Simulation summary

Calculations on InGa4P3Bi2 (R3m) with PBEsol yield a unit cell volume (hexagonal axes) of 765.8 Å³ and a number of atoms in the cell of 30.

Calculations on FeTiI4 (P-3m1) with r2SCAN+U yield a unit cell volume (Z = 1) of 213.1 Å³ and a volume per atom of 35.51 Å³.

Calculations on monoclinic V₂CP₂ (C2/m) with HSE06+D3(BJ) yield a unit cell volume (10 atoms) of 107.3 Å³.

Calculations on rhombohedral ThAlY₃Ge₃O₁₄ (R3̄m) with r2SCAN yield a unit cell volume (hexagonal axes, 66 atoms) of 748.4 Å³.

Calculations on triclinic C₁₈H₂₆ (P1̄) with r2SCAN+rVV10 yield a unit cell volume (44 atoms) of 338.8 Å³.

Calculations on orthorhombic GaCa₃Sb₃ (Cmce) with r2SCAN+rVV10 yield a unit cell volume (56 atoms) of 1674 Å³.

Calculations on CoCrF5 (Cmcm) with PBE+U yield a unit cell volume of 371.0 Å³, a number of formula units Z of 4 and a volume per atom of 13.25 Å³.

Calculations on Ir2Cu3Al3 (P-6m2) with SevenNet-l3i5 (machine-learned potential) yield a unit cell volume (8 atoms) of 118.9 Å³.

With SOGGA, we obtain for Cs2RbLaF6 (Fm-3m) a unit cell volume (Z = 4) of 962.6 Å³ and a volume per atom of 24.06 Å³.

With BLYP, we obtain for cubic InAl₃As₄ (P4̄3m) a unit cell volume of 208.1 Å³ and a number of formula units Z of 1.

With r2SCAN+U, we obtain for tetragonal CoYSr₂O₅ (P4/mmm) a unit cell volume of 122.3 Å³, a number of atoms in the cell of 9 and a volume per atom of 13.59 Å³.

Calculations on Na2SrBe2H8 (R-3m) with r2SCAN+rVV10 yield a unit cell volume (hexagonal axes) of 398.6 Å³ and a number of atoms in the cell of 39.

With HSE06, we obtain for orthorhombic MoNb₃Hf₂ (Cmmm) a unit cell volume of 227.3 Å³ and a number of formula units Z of 2.

Calculations on Li2CuI3 (Cc) with r2SCAN+rVV10 yield a unit cell volume (24 atoms) of 721.0 Å³.

With r2SCAN, we obtain for monoclinic WTiZr₂N₄ (C2/m) a unit cell volume of 174.3 Å³ and a number of atoms in the cell of 16.

Calculations on orthorhombic InAcO₃ (Pnma) with r2SCAN yield a unit cell volume of 294.6 Å³, a number of formula units Z of 4 and a volume per atom of 14.73 Å³.

With r2SCAN, we obtain for tetragonal SnTiCa₂O₆ (P4/mmm) a unit cell volume of 122.2 Å³ and a number of formula units Z of 1.

Calculations on tetragonal TaSiP (P4/nmm) with PBEsol yield a unit cell volume of 88.99 Å³, a number of atoms in the cell of 6 and a volume per atom of 14.83 Å³.

With MACE-MPA-0 (machine-learned potential), we obtain for orthorhombic AgIrCu₂ (Pmmm) a unit cell volume of 56.65 Å³, a number of atoms in the cell of 4 and a volume per atom of 14.16 Å³.

With MEAM (force field), we obtain for PtNi3 (C2/c) a unit cell volume of 192.9 Å³ and a number of atoms in the cell of 16.

Calculations on orthorhombic CoFe₂Hf₆N₆ (Fmmm) with r2SCAN yield a unit cell volume (60 atoms) of 697.3 Å³ and a volume per atom of 11.62 Å³.

Calculations on triclinic Mn₂Se₂S (P1̄) with r2SCAN yield a unit cell volume of 204.1 Å³, a number of atoms in the cell of 10 and a volume per atom of 20.41 Å³.

With PBEsol, we obtain for tetragonal Pb₄PBiO (I4mm) a unit cell volume (Z = 2) of 375.8 Å³.

Calculations on rhombohedral Sb₂S₂Se (R3̄m) with vdW-DF-cx yield a unit cell volume (hexagonal axes) of 376.1 Å³, a number of atoms in the cell of 15 and a volume per atom of 25.07 Å³.